Calculated properties

Ba4MgTe5 (space group R-3m) by PET-OMat-S (machine-learned potential) -> unit cell volume (hexagonal axes, 30 atoms) 1217 Å³
AuCl (space group I41/amd) by PET-OMAD-S (machine-learned potential) -> unit cell volume 395.1 Å³, number of formula units Z 8
Nb8Ni3Ru (space group C2/m) by r²SCAN -> unit cell volume 378.1 Å³, number of atoms in the cell 24
Mn3RuPt12 (space group P4/mmm) by r²SCAN -> unit cell volume (16 atoms) 240.6 Å³, volume per atom 15.04 Å³
SrGa2In2 (space group Imm2) by PBE -> unit cell volume 261.4 Å³, number of atoms in the cell 10
CaRu3B2 (space group P6/mmm) by SevenNet-l3i5 (machine-learned potential) -> unit cell volume (6 atoms) 80.35 Å³
ordered Cd0.5Hg0.5BeS2 (space group I-42m) by HSE06 -> unit cell volume (16 atoms) 309.6 Å³
CrSeI (space group P-3m1) by r2SCAN+rVV10 -> unit cell volume 155.4 Å³, number of formula units Z 2, volume per atom 25.90 Å³